First-principles data

r2SCAN gives LuBiO3 [R3c] a cell volume V (hexagonal axes) of 457.5 Å³ and a number of formula units Z of 6. r2SCAN predicts that Na2Ni3 [C2/m] (remark: doubtful) has a cell volume (Z = 2) of 170.8 Å³ and a volume per atom of 17.08 Å³.